| Compound | Space group | Case | Method | Density of states within about 0.2 eV of the Fermi level [states/eV per atom] |
|---|---|---|---|---|
| Ti2PtSe6 | C2/m | at 4.5 GPa | vdW-DF-C09 | 0.263 |
| Ti4N | Pm-3m | - | LDA | 0.896 |